First-principles data

Ce2O2Se [P-3m1] by PBEsol+SOC (remark: other calculations of this phase find no net moment) -> total spin moment 1.90 μB per formula unit
hexagonal Nb3Mn3ZnSi2 [No. 189] by r2SCAN meta-GGA -> total spin moment 8.33 μB per formula unit
tetragonal Eu2Ir3PtSi4 [No. 115] by DFT (PBE) -> total spin moment 0.00 μB per formula unit
rhombohedral In2CrVO6 [No. 146] by r2SCAN+U -> total spin moment 5.0 μB per formula unit